DFT results

## VSb2 (space group I4/mcm, tetragonal), cell parameters taken from FeSb2
PBEsol+DMFT results
electronic heat capacity coefficient γ: 11.340 mJ/(mol K²)

## SnNi6Y12 (space group Im-3, cubic)
DFT (r2SCAN) results
energy above hull: 0.0 meV/atom
cohesive energy: 4.62 eV/atom
states at Fermi level: 0.86 per eV per atom
unenhanced Sommerfeld coefficient: 38.4 mJ/(mol K²)
density: 5.54 g/cm³
formation energy with spin-orbit coupling: -0.381 eV/atom